Computed values

Within SevenNet-0 (machine-learned potential), CrBaF6 (R-3, no. 148) is found to have a shear modulus (Hill average) of 10.13 GPa, a Young's modulus (Hill average) of 23.58 GPa, an elastic constant C11 of 22.50 GPa, an elastic constant C12 of 0.08 GPa, an elastic constant C13 of 10.02 GPa and an elastic constant C33 of 24.36 GPa. Mg2CdSb2 (P3m1) was studied in r²SCAN+rVV10, where its energy above hull equals 10 meV/atom, its cohesive energy equals 2.45 eV/atom, its density equals 5.15 g/cm³ and its formation energy with spin-orbit coupling equals -0.340 eV/atom. Au2PtNb2 (Immm, no. 71) was studied in r2SCAN, where its bulk modulus equals 205 GPa. The oxygen self-interstitial (O_{i}) in orthorhombic cesium sulfate (growth conditions giving the lowest defect formation energy) was studied in r²SCAN with HSE06 band edges, where its formation energy with Fermi level in mid gap equals 2.79 eV. Within r2SCAN, GaNd (Cmcm, no. 63) is found to have a hydrostatic bulk modulus of 59.7 GPa. FeMnYO5 (Pbam, no. 55) was studied in r²SCAN+U, where its energy of formation equals -2.55 eV per atom. a Nb3Ga contact on InP(110) was studied in r2SCAN, where its interface energy equals 0.04 J/m². CoCu3S4 (P-43m, no. 215) was studied in r2SCAN, where its net moment equals 0.00 μB per atom.